compound & symmetry & case & theory & result \\
\hline
wurtzite AlN & P63mc & Li on Al's site next to Y on Al's site & PBE0 & binding energy ((Li_Al–Y_Al)[-] from Li_Al[-] + Y_Al[0], positive means attraction) 0.29 eV; binding energy ((Li_Al–Y_Al)[2-] from Li_Al[2-] + Y_Al[0], positive means attraction) 0.18 eV \\
CdIn2O6Si & R3, no. 146 & (0001)-plane biaxial strain: +0.75% & B3LYP & calculated energy band gap 3.32 eV \\
CNa2S3 & C2/c, no. 15 & - & DFT-r2SCAN & α_e 3.63; electron polaron binding energy E_p 92 meV; effective mass of the electron polaron 2.2 m_e; ⟨ħω_LO⟩ 24 meV \\
N6OP4 & Pnnm, no. 58 & electron carriers & HSE06 with spin–orbit coupling & thermopower at 300 K for a doping level of 1e+18 cm⁻³ -562 uV/K; thermopower at 300 K for a doping level of 1e+19 cm⁻³ -364 uV/K; thermopower at 300 K for a doping level of 1e+20 cm⁻³ -173 uV/K; thermopower at 300 K for a doping level of 1e+21 cm⁻³ -44 uV/K \\
PdTi4Zn & P4/mmm, no. 123 & - & DFT-r2SCAN & nearest-neighbour Ti–Zn distance 2.73 Å; nearest-neighbour Ti–Pd distance 2.74 Å \\
Ga2MnO8Te & Cmmm, no. 65 & - & r2SCAN+U shifted to the HSE06 gap & static refractive index n(0) 2.15; clamped-ion dielectric permittivity ε(∞) 4.64; n(589 nm) 2.24; optical anisotropy Δn in the long-wavelength limit 0.198; birefringence Δn at 589 nm 0.224; Abbe value 18 \\
Ag2O12P4Sr & P4/nbm, no. 125 & calculated at 600 K & DFT-r2SCAN & κ_ph 1.1 W/m-K; κ_L (isotopically pure) 1.1 W/m-K; lattice thermal conductivity including grain-boundary scattering (100 nm grains) 1.0 W/m-K; lattice thermal diffusivity α_L 0.39 mm²/s; isochoric heat capacity per unit volume 2.70 MJ/(m³ K); anharmonic phonon line width in % of frequency (heat-capacity-weighted average) 6.3 \\
Ce2NbWN6 & P21/c & - & DFT-r2SCAN & partial DOS of Ce 5d states at E_F per eV and Ce atom 0.049; partial DOS of Ce 4f states at E_F per eV and Ce atom 1.44; partial DOS of Nb 4d states at E_F per eV and Nb atom 0.41; partial DOS of W 5d states at E_F per eV and W atom 0.50; partial DOS of N 2p states at E_F per eV and N atom 0.058 \\
Cl6Mn2Pb & P-31m, no. 162 & - & revTPSS & net spin moment 1.11 μB/atom \\
scheelite-type O4SiZr & - & - & DFT-r2SCAN & self-trapped electron level depth 1.58 eV; E_ST (electron) 0.70 eV; depth of the self-trapped electron level on Zr 1.58 eV \\
CoCuHf2 & P2_1/m, no. 11 & - & DFT-r2SCAN & elastic tensor component C44 74.8 GPa; elastic tensor component C55 31.1 GPa; elastic tensor component C66 79.5 GPa; elastic tensor component C15 13.5 GPa; elastic tensor component C25 4.4 GPa; elastic tensor component C35 -7.0 GPa \\
GaNi2Sc2 & Immm, no. 71 & - & DFT-r2SCAN & calculated energy band gap 0.00 eV \\